First-principles data

With r2SCAN+rVV10, we obtain for Al2CuCl7 (#9) a calculated density of 2.49 g/cm³, an energy relative to competing phases of 32 meV per atom and an atomisation energy per atom of 3.66 eV/atom. Calculations on CaAlSi (P63/mmc) with r2SCAN meta-GGA yield a calculated density of 2.36 g/cm³, an energy relative to competing phases of 18 meV per atom, an atomisation energy per atom of 3.88 eV/atom and a density of states at the Fermi level of 0.34 per eV per atom. Calculations on AlCs3P2 (#72) with r2SCAN+rVV10 yield a calculated density of 3.89 g/cm³ and an atomisation energy per atom of 2.81 eV/atom. With r2SCAN meta-GGA, we obtain for ThSbTe (P4/nmm) a calculated density of 8.80 g/cm³, an energy relative to competing phases of -45 meV per atom, an atomisation energy per atom of 4.80 eV/atom and a density of states at the Fermi level of 0.40 per eV per atom.